DFT results

CsFeI3 (cesium iron iodide) (space group C2/m) | r²SCAN | volume of the conventional unit cell: 882.2 Å³ | number of atoms in the cell: 20
Li6TiO5 (space group I4mm) | r²SCAN | cell volume: 209.0 Å³ | number of atoms in the cell: 24
ClPZn2 (space group P-4m2) | r2SCAN+rVV10 | cell volume: 85.24 Å³ | number of atoms in the cell: 4 | volume per atom: 21.31 Å³
RuIn2 (space group Fddd) | PET-OMAD-S (machine-learned potential) | unit cell volume (Z = 8): 431.4 Å³